1. wurtzite BN, temperature: 300, grain: 20: DFT-HSE06 lattice thermal conductivity along the c axis at 300 K (BTE, HSE06) 726.34 W/m-K [experimental value: BN (hexagonal (α-BN), P63/mmc): thermal conductivity 2.9 W/(m K) (along c)]
2. Al$_2$SiO$_5$ (Pnnm), temperature: 300: DFT-HSE06 lattice thermal conductivity along the c axis at 300 K (BTE, HSE06) 12.90 W/m-K [experimental value: thermal conductivity 11 W/(m K) (andalusite, single crystal, 273 K, crystal orientation unknown)]
3. Cu$_2$AlBSe$_4$ (I$\bar{4}$), temperature: 300: DFT-HSE06 lattice thermal conductivity along the c axis at 300 K (BTE, HSE06) 4.78 W/m-K